mBEEF gives a neutral Na-on-Sn antisite (site 1 of 2) in NaLiSn2Br6 (R3) (30-atom cell, from the pure elements) (remark: doubtful: it includes the strain energy of another functional's geometry) a defect formation energy of -1.42 eV.